First-principles data

Formula  Symmetry  System  Functional  Remark  Result
Ni3CoF8  C222  T = 300 K  r²SCAN+U  -  lattice contribution to the thermal conductivity along a within one grain of size 100 nm 4.6 W/(m K); intragrain lattice thermal conductivity along b for a grain size of 100 nm 4.8 W/(m K); lattice thermal conductivity along the c axis within a single 100 nm grain 4.1 W/(m K)
Ca2Au6Si  Fm-3m  -  DFT-r2SCAN  elastically unstable  elastic stiffness constant C11 128 GPa; elastic stiffness constant C12 74.7 GPa; elastic stiffness constant C44 -5.2 GPa
chalcopyrite-type CuPN2  -  Si dopant on a N site, Δμ from equilibrium with the host's decomposition products  r²SCAN with HSE06 band edges  further charges may be stable  E_form at the VBM (q = +2) 6.45 eV; E_form at the VBM (q = -1) 9.62 eV
BaMg2Rh  Cmcm  -  DFT-r2SCAN  -  elastic stiffness constant C11 68.8 GPa; elastic stiffness constant C12 22.9 GPa; elastic stiffness constant C13 35.3 GPa; elastic stiffness constant C22 50.6 GPa; elastic stiffness constant C23 17.2 GPa; elastic stiffness constant C33 55.9 GPa